Computed values

Sm2H4S (R-3m, #166) | DFT (r2SCAN) (remark: 4f levels left out) | distance to the convex hull: 0.0 meV/atom | ρ_calc: 6.21 g/cm^3
CsBaBr3 (R-3c, #167), same cell size and shape as CsPbBr3 | DFT (r2SCAN) | Γ-point frequency of the computational cell's topmost phonon branch: 178.1 cm⁻¹
Y2Ti2Ge2N (I4/mmm, #139) | DFT (r2SCAN) | real part of the dielectric constant at a wavelength of 633 nm: 5.9 | optical dielectric constant (imaginary part, 633 nm): 17
Y5IrTe4 (I4/mmm) | r²SCAN+rVV10 | interband part of Im ε(ω) at a photon energy of 0.5 eV: 24 | interband part of Im ε(ω) at a photon energy of 0.75 eV: 16 | interband part of Im ε(ω) at a photon energy of 1 eV: 12 | interband part of Im ε(ω) at a photon energy of 1.25 eV: 6.0 | interband part of Im ε(ω) at a photon energy of 1.5 eV: 3.5 | interband part of Im ε(ω) at a photon energy of 2 eV: 3.7